Computed values

At the r²SCAN level, Au₂Sr₃ (space group R3̄) shows a calculated VBM–CBM gap of 0.00 eV.

At the r²SCAN level, Ga₂MgSrZn (space group I4̄m2) shows a lowest q = 0 optical phonon frequency ν_opt (minus sign if imaginary) of 95.06 cm^-1.

According to r2SCAN+rVV10, K₃NpSc₃Te₈ (space group R3̄m) has a heat of formation of -1.40 eV/atom.

According to r²SCAN, Au₃BaMg₅ (113) (space group Cmcm) has a surface energy γ of 0.72 J m-2.